| compound | space group | functional | result |
|---|---|---|---|
| Ga3Y6Mg2Si | I4mm | HISS | unit cell volume (Z = 2) 573.0 Å³ |
| Ga4FeN5 | I-4m2 | r²SCAN+rVV10 | unit cell volume (Z = 2) 225.6 Å³; volume per atom 11.28 Å³ |
| Hf2RhGa | P4/mmm | DFT-r2SCAN | volume of the unit cell (Z = 1) 70.72 Å³; volume per atom 17.68 Å³ |
| C16H48Ge4In2P2 | P-1 | r²SCAN+rVV10 | conventional cell volume (Z = 1) 731.0 Å³ |
| MoZrN | P4/nmm | DFT-r2SCAN | volume of the unit cell (6 atoms) 80.76 Å³; volume per atom 13.46 Å³ |
| chalcopyrite copper aluminum telluride | - | DFT-PBEsol | unit cell volume (16 atoms) 430.5 Å³ |
| Sc2S | P63mc | DFT-HSE06 | unit-cell volume 123.0 Å³; number of formula units Z 2 |
| Sr2La3Nb3O14 | C2 | DFT-HSE06 | unit cell volume 638.0 Å³; number of atoms in the cell 44 |
| Na3Ti2O10P2F | Fmm2 | DFT-r2SCAN | unit cell volume 872.6 Å³; number of formula units Z 4; volume per atom 12.12 Å³ |
| Ga3In3NPSb4 | Pmm2 | DFT (LDA) | cell volume (12 atoms) 310.3 Å³ |
| zircon-type lutetium orthovanadate | - | DFT-r2SCAN | cell volume (Z = 4) 306.0 Å³; volume per atom 12.75 Å³ |
| Ba4Ca2In4NOF25 | Pm | DFT-r2SCAN | unit cell volume (37 atoms) 505.8 Å³; volume per atom 13.67 Å³ |
| AlCoIr2 | P3m1 | DFT-PBEsol | conventional cell volume 52.37 Å³; number of atoms in the cell 4 |
| MgCu | Cmcm | MS0 | unit cell volume (Z = 4) 125.4 Å³ |
| GaRhSr2 | R3m | vdW-DF-cx | unit cell volume (hexagonal axes) 375.8 Å³; number of formula units Z 3 |
| GaZn2BaSi | I4mm | DFT-r2SCAN | unit cell volume 210.8 Å³; number of formula units Z 2; volume per atom 21.08 Å³ |